Computed values

r²SCAN gives IrGaAl4 (space group I41/amd) a calculated bandgap of 0.0 eV.
r2SCAN + SOC gives holes in lithium orthoborate (Li3BO3) (space group #14) a Seebeck coefficient S at T = 900 K and doping concentration 1e+18 cm⁻³ of 815 μV K⁻¹, a Seebeck coefficient S at T = 900 K and doping concentration 1e+19 cm⁻³ of 617 μV K⁻¹, a Seebeck coefficient S at T = 900 K and doping concentration 1e+20 cm⁻³ of 418 μV K⁻¹ and a Seebeck coefficient S at T = 900 K and doping concentration 1e+21 cm⁻³ of 221 μV K⁻¹.
r2SCAN + SOC gives holes in GeS2Se2Sr2 (space group #40) a Seebeck coefficient S at T = 300 K and doping concentration 1e+18 cm⁻³ of 606 μV K⁻¹, a Seebeck coefficient S at T = 300 K and doping concentration 1e+19 cm⁻³ of 410 μV K⁻¹, a Seebeck coefficient S at T = 300 K and doping concentration 1e+20 cm⁻³ of 227 μV K⁻¹ and a Seebeck coefficient S at T = 300 K and doping concentration 1e+21 cm⁻³ of 83 μV K⁻¹.
r²SCAN predicts that lithium indium tungstate (LiInW2O8) (space group #15) (calculated at 600 K) has a κ_L,a of 2.0 W/m-K, a b-direction phonon thermal conductivity k_ph of 1.5 W/m-K and a κ_L along c of 2.9 W/m-K.
r2SCAN with HSE06 band edges predicts that the point defect La_Hg in Ag4Ge2HgS7 (space group #9) has a (+/-) level relative to the valence band maximum of 1.45 eV and a (+/-) level's depth below the conduction band minimum of 0.18 eV.
r²SCAN predicts that Ge4Pd4Yb3 (space group #71) has an Yb-5d N(E_F) per eV per Yb atom of 0.40, an Yb-4f N(E_F) per eV per Yb atom of 2.37, a Pd-4d N(E_F) per eV per Pd atom of 0.25, a Ge-4s N(E_F) per eV per Ge atom of 0.020 and a Ge-4p N(E_F) per eV per Ge atom of 0.51.
LDA gives the (110) facet of RhRuTiZn (space group #216) (4.3 Å thick) a DOS near E_F (about ±0.2 eV) of 1.009 states/eV per atom.
r2SCAN+rVV10 predicts that La2MgS4 (space group Pnma) (at 300 K) has a cubic force at classical thermal amplitudes (% of harmonic) of 20, a percentage contribution of four-phonon processes to the scattering of heat-carrying phonons of 7 and a percentage contribution of tunneling to thermal conductivity of 7.
GGA-PBEsol predicts that A15 trichromium silicide (-3% equibiaxial strain in (111)) has a lowest q = 0 optical phonon frequency ν_opt (minus sign if imaginary) of 220.3 1/cm.
vdW-DF2 predicts that BiRhS (space group #198) has an electron effective mass of 0.45 mₑ.
r2SCAN+U predicts that LaNiF7 (space group P21/c) has a V/N of 14 Å^3/atom.
r2SCAN+rVV10 gives AgBr6Re (space group #148) a bromine electric field gradient (V_zz) of 30.7 ×10²¹ V/m², a (V_xx − V_yy)/V_zz at the Br site of 0.35, a magnitude of C_Q(Br) of 229 MHz and a position of the highest-frequency peak in the bromine NQR spectrum of 117 MHz.
r2SCAN with HSE06 band edges predicts that K on Ba's site in BaPdTeO6 (space group P312) (remark: further charges may be stable) has a FWHM at 300 K of the luminescence from electron capture by a centre of charge 0 of 0.46 eV.
HSE predicts that the (1-10) facet of MoO6Sb2 (space group #2) (outermost layer O, subsurface MoSb2, O and 2 O, from the bulk band edges) has a CBM depth below vacuum of 4.5 eV.
r2SCAN+rVV10 predicts that LaSb3 (space group #12) has a DOS(E_F) (with SOC) of 0.36 per eV per atom.
r²SCAN predicts that CuLiO4Sn (space group #12) has an electron effective mass of 9.10 mₑ.
r2SCAN+rVV10 gives GaO3Rh (space group #36) an electron effective mass of 3.70 mₑ.
rev-vdW-DF2 predicts that lead(II) oxide (PbO) (space group #62) has a calculated bandgap of 1.6 eV. In the lab, PbO (α, P4/nmm) shows a band gap of 1.96 eV (direct).
r²SCAN predicts that As2BaGeO8 (space group #12) (calculated at 600 K) has a frequency below which phonons contribute 50% of κ_L of 81 1/cm and a frequency below which phonons contribute 90% of κ_L of 433 1/cm.
r²SCAN predicts that Y2CuAl3 (space group Cm) has a first-stage gravimetric Al uptake capacity of 10.0 %.
r2SCAN with HSE06 band edges gives Mg vacancy in MgBeSi2P4 (space group I-4) (remark: further charges may be stable) a (4+/3+) level relative to the valence band maximum of 0.24 eV, a (4+/3+) level's depth below the conduction band minimum of 1.73 eV, a (3+/2+) level relative to the valence band maximum of 0.35 eV, a (3+/2+) level's depth below the conduction band minimum of 1.62 eV, a (2+/-) level relative to the valence band maximum of 0.72 eV and a (2+/-) level's depth below the conduction band minimum of 1.26 eV.
r2SCAN+rVV10 shifted to the HSE06 gap predicts that HfK2MgSe4 (space group #10) has a b-axis refractive index at 589 nm of 2.50, a 589 nm refractive index for polarization 29° off the c-axis of 2.46 and a refractive index for 589 nm light polarised at an angle of 12° to the a-axis of 2.73.
r²SCAN predicts that AgCl6Li5 (space group #12) has a V/N of 18 Å^3/atom.
AMSET without the carriers' screening of phonons (r2SCAN's bands fitted to HSE06's, with spin-orbit coupling) gives Al2SnTe (space group #122) a fraction of hole scattering due to polar phonons in the pure crystal at 900 K of 83 %, an AMSET p-type PF_best/PF_worst at 900 K and the optimal doping for the best axis of 1.3, a peak thermoelectric power factor (PF) for holes along the most favorable axis calculated with AMSET at 900 K of 44.0 μW/(cm K²), a p-type conductivity at p = 10¹⁹ cm⁻³ and 900 K (AMSET) of 48 S/cm and an AMSET-calculated mobility at 900 K for a hole concentration of 10¹⁹ cm⁻³ of 30 cm2/V·s.